NbZnSi (Cmcm) by r²SCAN => volume of the conventional unit cell (12 atoms) 185.3 Å³
Os3PtAl4 (P4/mmm) by r²SCAN => cell volume (8 atoms) 109.1 Å³
Ga2Al3Ge4 (P-3m1) by r²SCAN => unit cell volume 162.1 Å³, number of formula units Z 1, volume per atom 18.01 Å³
CoPdSn2 (#164) by PET-OMat-S (machine-learned potential) => cell volume (4 atoms) 75.51 Å³
AuAgIn (#129) by PET-OMat-S (machine-learned potential) => unit cell volume (6 atoms) 120.0 Å³, volume per atom 20.01 Å³
Sc4PdCu2Zn (#166) by r²SCAN => volume of the unit cell (hexagonal axes) 422.2 Å³, number of atoms in the cell 24
LiScPd2 (#123) by GGA-PBEsol => unit-cell volume 60.52 Å³, number of formula units Z 1
Zr3Pd15Si2 (#123) by r²SCAN => unit cell volume (Z = 1) 321.8 Å³